DFT results

Within HSE06 + spin-orbit coupling, conduction electrons in C4H6ClLiO6 [No. 2] (remark: The electrons are so heavy that they may hop rather than move in bands, which the calculation assumes) is found to have a maximum PF/τ at room temperature of 7.8 ×10¹⁰ W/(m K² s), a maximum PF/τ at 600 K of 12 ×10¹⁰ W/(m K² s) and a maximum PF/τ at 900 K of 12 ×10¹⁰ W/(m K² s). ZrNi5Si2 [No. 71] was studied in r²SCAN, where its stiffness matrix element C44 equals 55.3 GPa, its stiffness matrix element C55 equals 116 GPa and its stiffness matrix element C66 equals 77.1 GPa. ordered Mg0.5Zn0.5PbAs2 [No. 82] (+2.4% uniaxial strain along [100]) was studied in PET-OMat-S (machine-learned potential), where its mean atomic volume equals 29.1 Å^3/atom. Within r2SCAN+U, the (010) surface plane of wolframite-type MnMoO4 (2 O termination above Mn) is found to have a sphere-integrated magnetisation of the outermost manganese atoms of 4.01 μ_B. Ca3Pd2Ga3Ge [No. 189] was studied in r²SCAN, where its L* equals 79, its a* value equals 0.00, its color parameter b* equals -4 and its CIELAB chroma C* equals 4. Within PBEsol, Pt3RhCu2Al6 [I4mm] (+1% biaxial strain in the (001) plane) is found to have a near-Fermi-level density of states (DOS, window half-width ≈ 0.4 eV) of 0.353 states/eV per atom, a strain-induced change in total energy of 1.415 meV atom⁻¹ and a mean in-plane normal stress in the tension-positive convention of 1.819 GPa. ZrTaB4 [No. 191] was studied in r²SCAN, where its L* equals 79, its a* value equals 1, its color parameter b* equals 11 and its CIELAB chroma C* equals 11. Ti3NbAl2C2 [No. 156] was studied in r²SCAN (remark: metallic, and in good metals electrons carry most of the heat), where its B/G ratio equals 1.26, its speed of sound (longitudinal) equals 8.34 km/s, its transverse sound velocity equals 5.18 km/s, its mean acoustic wave velocity equals 5.71 km/s, its characteristic Debye temperature Θ equals 706 K and its theoretical minimum κL equals 1.8 W/mK. Within HSE06, the (33-1) surface plane of HgZn2Se3 [No. 9] (Se termination above HgZn2Se2, from the bulk band edges) is found to have an E_vac − E_VBM of 6.05 eV. Within r²SCAN, the (110) surface plane of ullmannite-type BiIrSe (Bi termination above BiIrSe) is found to have a directionally averaged tensile surface stress of 0.4 N/m. The (001) surface of Na2IrO4 [C2/m] (10.4 Å film) was studied in vdW-DF-cx, where its near-Fermi-level density of states (DOS, window half-width ≈ 0.2 eV) equals 0.615 states/eV per atom, its spin polarisation in the vicinity of the Fermi level equals 89.28 % and its largest local spin magnetic moment μ_spin equals 0.445 μ_B. Tl3AtBr2 [No. 71] was studied in HSE06, where its computed minimum direct energy gap equals 2.25 eV, its computed SOC-corrected band gap equals 1.77 eV and its computed minimum direct band gap with spin-orbit coupling equals 1.79 eV. The vacancy-Mg pair (V_O–Mg_Si) in low quartz (SiO2) was studied in HSE06, where its E(+/0) - E_VBM equals 1.32 eV, its E_CBM - E(+/0) equals 6.46 eV, its E(0/−) - E_VBM equals 4.94 eV, its E_CBM - E(0/−) equals 2.84 eV, its E(−/2−) - E_VBM equals 5.28 eV and its E_CBM - E(−/2−) equals 2.51 eV. Within r²SCAN, Gd4Zr3O12 [No. 2] is found to have an isochoric specific heat capacity (298 K) of 0.345 J g⁻¹ K⁻¹. Mn3Fe2O8 [No. 31] was studied in r2SCAN+U, where its number of electrons in occupied 3d states per Mn atom equals 4.9, its occupied Mn 3d band center relative to the valence band maximum equals -4.82 eV, its number of electrons in occupied 3d states per Fe atom equals 5.7, its occupied Fe 3d band center relative to the valence band maximum equals -6.43 eV, its number of electrons in occupied 2p states per O atom equals 5.1 and its occupied O 2p band center relative to the valence band maximum equals -4.46 eV. Within r²SCAN, CaAl2O(BO3)2 [No. 167] is found to have an upper limit of the phonon spectrum of 1407 cm⁻¹, an ωLO,max at Γ of 1407 cm⁻¹, an arithmetic mean of the phonon frequencies of 551 cm⁻¹, a Debye temperature θD from the average phonon frequency of 1057 K, a max. phononic bandgap width of 223 cm⁻¹ and an energy of zero-point lattice vibrations of 102.4 meV atom⁻¹.